orthorhombic Se1 Sr3 Te2 (Immm, #71) was studied in TPSS (remark: doubtful: it includes the strain energy of another functional's geometry), where its ΔH_f equals -1.9 eV atom⁻¹.
Within rMGGAC, rhombohedral Ba1 Pb1 Se2 (R-3m, #166) is found to have a calculated smallest direct gap of 2.333 eV.
Within r2SCAN+U, orthorhombic Ca2 Fe2 O5 (Pbam, #55) is found to have a formation energy relative to the convex hull of 40 meV/atom and a density of 4.21 g cm⁻³. Experimentally, Ca2 Fe2 O5 (orthorhombic, Pnma) has a density of 4026 kg/m³ (X-ray density).
cubic Al5 Mn24 (I-43m, #217) was studied in r²SCAN, where its magnetic moment equals 0.0 μB per atom.
The hydrogen interstitial in tetragonal Be1 Ge2 N4 Zn1 (I-4, #82) (growth conditions most conducive to defect formation) was studied in r2SCAN with HSE06 band edges, where its formation energy (charge +1, Fermi level at VBM) equals -0.43 eV and its formation energy (charge -1, Fermi level at VBM) equals 5.88 eV.
hexagonal Cu1 La1 P1 (P-6m2, #187) was studied in r²SCAN, where its closest Cu–P contact distance equals 2.33 Å and its closest La–P contact distance equals 3.16 Å.
tetragonal Bi2 Mg1 Pd2 Zr1 (I-42d, #122) was studied in r²SCAN, where its shear modulus equals 38.0 GPa, its Young's modulus E equals 101 GPa, its ν equals 0.32, its density equals 9.13 g cm⁻³, its K equals 94.2 GPa and its universal anisotropy index (5G_V/G_R + K_V/K_R − 6) equals 0.11.
monoclinic Au1 Na3 Pd2 Se4 (Cm, #8) was studied in r²SCAN, where its density equals 5.26 g cm⁻³, its decomposition energy ΔE_d (compound minus competing phases) equals 38 meV/atom and its cohesive energy E_c equals 3.24 eV atom⁻¹.
triclinic Ba2 O6 W1 Yb1 (P-1, #2) was studied in r2SCAN+U, where its Yb-site μ_spin magnitude (incl. SOC) equals 0.51 μB, its W-site μ_spin magnitude (incl. SOC) equals 0.29 μB and its spin contribution to the total magnetic moment with SOC equals 0.08 μB per formula unit.
orthorhombic Cl5 Ge1 Li1 Tl2 (Cmc2_1, #36) was studied in r2SCAN+rVV10, where its Ge NQCC (absolute value) equals 30.1 MHz and its highest nuclear quadrupole resonance frequency of germanium equals 4.99 MHz.
Within r2SCAN + SOC, tetragonal Ca2 Mg1 N1 P1 (P4/mmm, #123) is found to have a spin-orbit-induced spin splitting in the valence band of 0.00 meV, a VB spin-splitting coefficient α of 0.00 eV Å, a magnitude of the conduction-band spin splitting of 0.00 meV and a linear spin-splitting coefficient of the conduction band of 0.00 eV Å.
Within r²SCAN, Li2HfZrPt2Ga2 (P-4m2) is found to have a V/N of 16 Å3/atom.
Within r2SCAN + SOC, TlCrSn2Cl8 (P-1) is found to have a magnetocrystalline anisotropy constant of 0.017 MJ/m³, a MCA energy of 0.034 meV per magnetic atom and a spin contribution to the magnetization of 0.11 T.
Within r2SCAN+U+rVV10, LiCo2Cl6 (C2/c) is found to have a principal EFG component V_zz at the Li site of 0.02 ×10²¹ V/m², a principal EFG component V_zz at the Co site of 4.14 ×10²¹ V/m², a Co quadrupolar asymmetry parameter η_Q of 0.89, a Co NQCC (absolute value) of 42.0 MHz and a highest nuclear quadrupole resonance frequency of cobalt of 8.24 MHz.
Within r²SCAN, monoclinic N1 Ni2 Sc6 (P2_1/c, #14) is found to have a density of 4.12 g cm⁻³, a decomposition energy ΔE_d (compound minus competing phases) of 21 meV/atom, a cohesive energy E_c of 4.95 eV atom⁻¹ and a N(E_F) of 1.06 per eV per atom.
rhombohedral C1 Na1 O3 (R-3c, #167) was studied in GGA-PBEsol, where its lowest Γ-point phonon frequency excluding acoustic modes (imaginary reported as negative) equals 97.02 cm⁻¹.
orthorhombic Al1 S5 Y7 (Cmcm, #63) was studied in r²SCAN, where its ΔH_f equals -1.8 eV atom⁻¹.
CuMgVO4 (Cmcm) was studied in r²SCAN, where its calculated band gap equals 1.4 eV.
Within r2SCAN+D3(BJ), a sheet of Mo3S3SeTe2 (Cm) (1 layer) is found to have a cleavage energy E_cl of 0.5 J m⁻².
Within GW (G₀W₀@r2SCAN), monoclinic Mg2 N3 Ta1 (C2/m, #12) is found to have a calculated band gap of 2.3 eV.
orthorhombic Bi1 Ca6 In5 (Cmmm, #65) was studied in r²SCAN, where its free-carrier plasma frequency equals 3.92 eV, its Fermi velocity v_F (rms) equals 7.50 ×10⁵ m/s, its ρλ equals 25.4 ×10⁻¹⁶ Ω m², its minimum plasma energy ħω_p equals 3.52 eV, its highest plasma frequency ω_p in any direction equals 4.52 eV and its product of resistivity and electron mean free path along the most favourable axis equals 20.0 ×10⁻¹⁶ Ω m².
Na3Sr(CO3)(PO4) (P21) was studied in r²SCAN (remark: signs depend on the cell's orientation), where its purely electronic Pockels coefficient r22 equals -0.19 pm/V, its purely electronic Pockels coefficient r41 equals 0.02 pm/V, its purely electronic Pockels coefficient r32 equals 0.22 pm/V, its purely electronic Pockels coefficient r61 equals 0.09 pm/V, its purely electronic Pockels coefficient r63 equals 0.02 pm/V and its purely electronic Pockels coefficient r52 equals 0.02 pm/V.
tetragonal Mg1 Pd4 Sn3 Sr2 (P-4m2, #115) was studied in r²SCAN, where its density of states at the Fermi level with spin-orbit coupling equals 0.52 per eV per atom.
Within r²SCAN, tetragonal Cu1 Ga1 Ta1 (I4/mmm, #139) is found to have an ε_2^inter(0.5 eV) of 50, an ε_2^inter(0.75 eV) of 35, an ε_2^inter(1 eV) of 23, an ε_2^inter(1.25 eV) of 20, an ε_2^inter(1.5 eV) of 19 and an ε_2^inter(2 eV) of 18.